Computed values

Formula; Space group; Theory; Result
BaLi2Se2; I4/mmm; DFT (PBEsol); long-wavelength refractive index (mean over directions) 2.431
SrCa2Se3; P-3m1; DFT (PBEsol); "long-wavelength refractive index (mean over directions) 2.390; birefringence (extraordinary less ordinary index) 0.004"